Simulation summary

Mg4HfN4 in P-3; r2SCAN; unit cell volume 325.4 Å³; number of formula units Z 3
RuNi2Si6 in I4/mmm; PBE; unit cell volume (18 atoms) 251.4 Å³